First-principles data

crystal & symmetry & functional & result \\
\hline
Nb₂PTe₂ & P6₃/mmc, No. 194 & r2SCAN+rVV10 & volume of the unit cell (Z = 2) 224.5 Å³ \\
Ag₄GeCS₆ & Cm, No. 8 & SevenNet-0 (machine-learned potential) & unit cell volume (24 atoms) 579.2 Å³; volume per atom 24.13 Å³ \\
Zr2InB & R-3m & r2SCAN+rVV10 & cell volume (hexagonal axes) 233.4 Å³; number of formula units Z 3 \\
InGa2AlSb4 & Pmm2 & vdW-DF3-opt2 & cell volume V 246.3 Å³; number of formula units Z 1 \\
YTlTe₂ (yttrium thallium telluride) & R3̄m, No. 166 & PET-OMAD-S (machine-learned potential) & unit cell volume (hexagonal axes) 394.7 Å³; number of formula units Z 3 \\
CeCuAgIn & F-43m & r²SCAN & volume of the unit cell (16 atoms) 337.3 Å³; volume per atom 21.08 Å³ \\
CsPbI₂Br & Pmmm, No. 47 & optB88-vdW & conventional cell volume 232.7 Å³; number of atoms in the cell 5 \\
MgCdHg2Te4 & P3m1 & MACE-MPA-0 (machine-learned potential) & cell volume 582.8 Å³; number of formula units Z 2 \\